Calculated properties

According to r2SCAN+rVV10, amorphous Hf31Al30Ti21Y18 oxide (remark: a learned potential made the glass) has a Cahill minimum lattice thermal conductivity at room temperature of 1.1 W/(m K), a high-temperature amorphous limit of thermal conductivity (Cahill–Pohl) of 1.2 W/(m K), a longitudinal sound speed cL of 5.62 km s⁻¹ and a transverse acoustic velocity of 3.01 km s⁻¹.
According to r2SCAN+rVV10, amorphous As35Ge13Se52 (remark: a learned potential made the glass; its conductivities tend to be high) has a Cahill minimum lattice thermal conductivity at room temperature of 0.27 W/(m K), a high-temperature amorphous limit of thermal conductivity (Cahill–Pohl) of 0.27 W/(m K), a longitudinal sound speed cL of 2.25 km s⁻¹ and a transverse acoustic velocity of 1.20 km s⁻¹.
At the r2SCAN+rVV10 level, amorphous Zr35Te65 oxide (remark: a learned potential made the glass) shows a Cahill minimum lattice thermal conductivity at room temperature of 0.68 W/(m K), a high-temperature amorphous limit of thermal conductivity (Cahill–Pohl) of 0.72 W/(m K), a longitudinal sound speed cL of 3.72 km s⁻¹ and a transverse acoustic velocity of 2.11 km s⁻¹.
At the r2SCAN+rVV10 level, glassy B₁₀C₄₅H₄₅ (at.%, density 2.194 g/cm³) (remark: a learned potential made the glass; the glass is under strong stress) shows a Cahill minimum lattice thermal conductivity at room temperature of 2.1 W/(m K), a high-temperature amorphous limit of thermal conductivity (Cahill–Pohl) of 4.7 W/(m K), a longitudinal sound speed cL of 12.3 km s⁻¹ and a transverse acoustic velocity of 6.74 km s⁻¹.
According to r2SCAN+rVV10, glassy 73.4SiO₂·20.3Al₂O₃·6.3P₂O₅ (remark: a learned potential made the glass) has a Cahill minimum lattice thermal conductivity at room temperature of 1.1 W/(m K), a high-temperature amorphous limit of thermal conductivity (Cahill–Pohl) of 1.3 W/(m K), a longitudinal sound speed cL of 6.17 km s⁻¹ and a transverse acoustic velocity of 3.65 km s⁻¹.
At the r2SCAN+rVV10 level, glassy (SiO₂)₀.₈₉(MgO)₀.₁₁ (remark: a learned potential made the glass) shows a Cahill minimum lattice thermal conductivity at room temperature of 1.1 W/(m K), a high-temperature amorphous limit of thermal conductivity (Cahill–Pohl) of 1.2 W/(m K), a longitudinal sound speed cL of 5.92 km s⁻¹ and a transverse acoustic velocity of 3.58 km s⁻¹.
At the r2SCAN+rVV10 level, glassy 60Ta₂O₅·24La₂O₃·16Al₂O₃ (remark: a learned potential made the glass) shows a Cahill minimum lattice thermal conductivity at room temperature of 0.80 W/(m K), a high-temperature amorphous limit of thermal conductivity (Cahill–Pohl) of 0.87 W/(m K), a longitudinal sound speed cL of 4.41 km s⁻¹ and a transverse acoustic velocity of 2.27 km s⁻¹.
At the r2SCAN+rVV10 level, glassy Ag₅Ge₉Te₆₆S₂₀ (remark: a learned potential made the glass; its conductivities tend to be high) shows a Cahill minimum lattice thermal conductivity at room temperature of 0.27 W/(m K), a high-temperature amorphous limit of thermal conductivity (Cahill–Pohl) of 0.27 W/(m K), a longitudinal sound speed cL of 2.39 km s⁻¹ and a transverse acoustic velocity of 1.28 km s⁻¹.
At the r2SCAN+rVV10 level, glassy 33.6Al₂O₃·22.7Na₂O·43.8SiO₂ (remark: a learned potential made the glass) shows a Cahill minimum lattice thermal conductivity at room temperature of 1.1 W/(m K), a high-temperature amorphous limit of thermal conductivity (Cahill–Pohl) of 1.3 W/(m K), a longitudinal sound speed cL of 5.89 km s⁻¹ and a transverse acoustic velocity of 3.45 km s⁻¹.
According to r2SCAN+rVV10, amorphous Si73Al27 oxynitride with 58% N (remark: a learned potential made the glass) has a Cahill minimum lattice thermal conductivity at room temperature of 1.5 W/(m K), a high-temperature amorphous limit of thermal conductivity (Cahill–Pohl) of 2.1 W/(m K), a longitudinal sound speed cL of 8.71 km s⁻¹ and a transverse acoustic velocity of 5.01 km s⁻¹.
At the r2SCAN+rVV10 level, glassy Al₀.₅₃Hf₀.₄₇O₀.₈₃₂N₀.₆₀₂ (remark: a learned potential made the glass) shows a Cahill minimum lattice thermal conductivity at room temperature of 1.1 W/(m K), a high-temperature amorphous limit of thermal conductivity (Cahill–Pohl) of 1.3 W/(m K), a longitudinal sound speed cL of 5.81 km s⁻¹ and a transverse acoustic velocity of 3.09 km s⁻¹.
At the r2SCAN+rVV10 level, glassy Si₀.₉₅Sr₀.₀₅O₀.₈₁₈N₀.₇₅₅ (remark: a learned potential made the glass) shows a Cahill minimum lattice thermal conductivity at room temperature of 1.3 W/(m K), a high-temperature amorphous limit of thermal conductivity (Cahill–Pohl) of 1.8 W/(m K), a longitudinal sound speed cL of 7.92 km s⁻¹ and a transverse acoustic velocity of 4.58 km s⁻¹.
At the r2SCAN+rVV10 level, glassy As₃₈Sb₂₃Te₃₉ (remark: a learned potential made the glass; its conductivities tend to be high) shows a Cahill minimum lattice thermal conductivity at room temperature of 0.27 W/(m K), a high-temperature amorphous limit of thermal conductivity (Cahill–Pohl) of 0.27 W/(m K), a longitudinal sound speed cL of 2.33 km s⁻¹ and a transverse acoustic velocity of 1.26 km s⁻¹.
According to r2SCAN+rVV10, glassy Sb₆₀S₄₀ (at.%) (remark: a learned potential made the glass; its conductivities tend to be high) has a Cahill minimum lattice thermal conductivity at room temperature of 0.31 W/(m K), a high-temperature amorphous limit of thermal conductivity (Cahill–Pohl) of 0.32 W/(m K), a longitudinal sound speed cL of 2.56 km s⁻¹ and a transverse acoustic velocity of 1.41 km s⁻¹.
According to r2SCAN+rVV10, glassy (Al₂O₃)₀.₇₂₄(SiO₂)₀.₂₇₆ (remark: a learned potential made the glass) has a Cahill minimum lattice thermal conductivity at room temperature of 1.4 W/(m K), a high-temperature amorphous limit of thermal conductivity (Cahill–Pohl) of 1.8 W/(m K), a longitudinal sound speed cL of 7.57 km s⁻¹ and a transverse acoustic velocity of 4.21 km s⁻¹.
At the r2SCAN+rVV10 level, glassy Ge₁₃P₁₀Te₃₇S₄₀ (remark: a learned potential made the glass; the alloy has partly unmixed; its conductivities tend to be high) shows a Cahill minimum lattice thermal conductivity at room temperature of 0.29 W/(m K), a high-temperature amorphous limit of thermal conductivity (Cahill–Pohl) of 0.29 W/(m K), a longitudinal sound speed cL of 2.43 km s⁻¹ and a transverse acoustic velocity of 1.34 km s⁻¹.
At the r2SCAN+rVV10 level, glassy (Al₂O₃)₀.₆₅₃(ZrO₂)₀.₃₄₇ (remark: a learned potential made the glass) shows a Cahill minimum lattice thermal conductivity at room temperature of 1.3 W/(m K), a high-temperature amorphous limit of thermal conductivity (Cahill–Pohl) of 1.6 W/(m K), a longitudinal sound speed cL of 6.95 km s⁻¹ and a transverse acoustic velocity of 3.80 km s⁻¹.
According to r2SCAN+rVV10, glassy Hf₀.₆₈Zr₀.₁₇Al₀.₁Si₀.₀₅O₁.₄₁₈N₀.₃₅₅ (remark: a learned potential made the glass) has a Cahill minimum lattice thermal conductivity at room temperature of 0.96 W/(m K), a high-temperature amorphous limit of thermal conductivity (Cahill–Pohl) of 1.1 W/(m K), a longitudinal sound speed cL of 5.09 km s⁻¹ and a transverse acoustic velocity of 2.67 km s⁻¹.
At the r2SCAN+rVV10 level, glassy (Ta₂O₅)₀.₇₀₉(Nb₂O₅)₀.₁₀₉(HfO₂)₀.₁₈₂ (remark: a learned potential made the glass) shows a Cahill minimum lattice thermal conductivity at room temperature of 0.75 W/(m K), a high-temperature amorphous limit of thermal conductivity (Cahill–Pohl) of 0.80 W/(m K), a longitudinal sound speed cL of 4.01 km s⁻¹ and a transverse acoustic velocity of 2.20 km s⁻¹.
At the r2SCAN+rVV10 level, glassy Ge₂₀Te₅₀Se₂₅S₅ (remark: a learned potential made the glass; its conductivities tend to be high) shows a Cahill minimum lattice thermal conductivity at room temperature of 0.25 W/(m K), a high-temperature amorphous limit of thermal conductivity (Cahill–Pohl) of 0.25 W/(m K), a longitudinal sound speed cL of 2.22 km s⁻¹ and a transverse acoustic velocity of 1.22 km s⁻¹.
At the r2SCAN+rVV10 level, amorphous Al60La24Ca16 oxide (remark: a learned potential made the glass) shows a Cahill minimum lattice thermal conductivity at room temperature of 0.97 W/(m K), a high-temperature amorphous limit of thermal conductivity (Cahill–Pohl) of 1.1 W/(m K), a longitudinal sound speed cL of 5.55 km s⁻¹ and a transverse acoustic velocity of 2.87 km s⁻¹.
According to r2SCAN+rVV10, glassy Si₂₉C₃₂N₂₆H₁₃ (at.%, density 2.337 g/cm³) (remark: a learned potential made the glass) has a Cahill minimum lattice thermal conductivity at room temperature of 1.5 W/(m K), a high-temperature amorphous limit of thermal conductivity (Cahill–Pohl) of 2.2 W/(m K), a longitudinal sound speed cL of 9.07 km s⁻¹ and a transverse acoustic velocity of 5.36 km s⁻¹.
At the r2SCAN+rVV10 level, amorphous Ti59Al29Ta12 oxide (remark: a learned potential made the glass) shows a Cahill minimum lattice thermal conductivity at room temperature of 1.2 W/(m K), a high-temperature amorphous limit of thermal conductivity (Cahill–Pohl) of 1.4 W/(m K), a longitudinal sound speed cL of 6.30 km s⁻¹ and a transverse acoustic velocity of 3.31 km s⁻¹.
According to r2SCAN+rVV10, amorphous Al56Lu33Ti11 oxide (remark: a learned potential made the glass) has a Cahill minimum lattice thermal conductivity at room temperature of 1.1 W/(m K), a high-temperature amorphous limit of thermal conductivity (Cahill–Pohl) of 1.2 W/(m K), a longitudinal sound speed cL of 5.60 km s⁻¹ and a transverse acoustic velocity of 2.98 km s⁻¹.